Computed values

According to r²SCAN+rVV10, triclinic C13H12MnN8 in #2 has a number of 1s electrons per hydrogen atom in filled states of 0.7 and a centroid of the occupied H 1s PDOS (E_VBM = 0) of -6.70 eV.

According to r2SCAN meta-GGA, a tetragonal Ru2Ge3(102) slab in #116 (Ge-terminated, with Ge and Ge beneath, from the bulk band edges) has a surface electron affinity of 4.0 eV.

According to r2SCAN meta-GGA, tetragonal V2MoPt in #123 has an unscreened Drude ħω_p of 3.58 eV, a minimum unscreened ħω_p over polarizations of 3.02 eV, a lowest plasmon excitation energy of 11.59 eV, a localised surface plasmon Q factor (−ε_1/ε_2) for 633 nm light of 0.21, a total solar absorptance of an opaque surface of 34 % and a T_vis of a 10 nm film of 15 %.

At the r2SCAN meta-GGA level, a tetragonal SrCu9Si4(213) slab in #140 shows a specific surface energy of 1.5 J/m2.